Task: estimate the r²SCAN with the coupling to phonons result for CuSr$_2$GeSi$_2$ [Fmmm].
Answer: Sommerfeld coefficient γ (r2SCAN, SOC-corrected where applicable) 1.94 mJ/(mol K²)

Task: estimate the r²SCAN with the coupling to phonons result for TiGe [Cmcm] (spin-orbit: if heavy).
Answer: Sommerfeld coefficient γ (r2SCAN, SOC-corrected where applicable) 2.85 mJ/(mol K²)

Q: What does Eliashberg theory (on r²SCAN's linear response, with PBEsol's spin-orbit correction) give for Hf$_3$Si$_2$ [P4/mbm]?
A: The Sommerfeld coefficient γ (r2SCAN, SOC-corrected where applicable) is 11.11 mJ/(mol K²), the anisotropic Eliashberg T$_c$ (r2SCAN, with any spin-orbit correction) is 0.4 K, the λ$_e$-ph is 0.39, the T$_c$ (isotropic Migdal–Eliashberg) is 0.3 K, the defect-free London length λ$_L$ calculated with r2SCAN, including the spin-orbit correction if any is 68 nm and the coherence length ξ of the defect-free superconductor from r2SCAN, with any correction for spin-orbit interaction is 1193 nm.

Q: What does r²SCAN with the coupling to phonons give for In$_3$S$_2$ [R-3m] (spin-orbit: if heavy)?
A: The Sommerfeld coefficient γ (r2SCAN, SOC-corrected where applicable) is 2.97 mJ/(mol K²).

Task: estimate the Eliashberg theory (on r²SCAN's linear response, with PBEsol's spin-orbit correction) result for ZnCu$_4$Pt$_3$ [Immm].
Answer: Sommerfeld coefficient γ (r2SCAN, SOC-corrected where applicable) 7.14 mJ/(mol K²), anisotropic Eliashberg T$_c$ (r2SCAN, with any spin-orbit correction) 0.0 K, λ$_e$-ph 0.17, T$_c$ (isotropic Migdal–Eliashberg) 0.0 K, r2SCAN λ⟨ω²⟩ with spin-orbit correction where applied 35 meV² and r2SCAN logarithmically averaged phonon energy ħω_log, with the spin-orbit coupling correction if any 11.8 meV

Q: What does r²SCAN with the coupling to phonons give for CdSr$_4$Si$_7$ [P-6m2] (spin-orbit: if heavy)?
A: The Sommerfeld coefficient γ (r2SCAN, SOC-corrected where applicable) is 19.28 mJ/(mol K²).

Task: estimate the r²SCAN with the coupling to phonons result for FeB-type CuY.
Answer: Sommerfeld coefficient γ (r2SCAN, SOC-corrected where applicable) 4.42 mJ/(mol K²)